Formula	Space group	Method	Bulk modulus B_0 [GPa]
orthorhombic Hf₃Zr₆N	Cmc2₁, no. 36	r²SCAN	111
rhombohedral Mo₃Ru₃Ga₂	R3m, no. 160	PET-MAD-S 1.6 (machine-learned potential)	245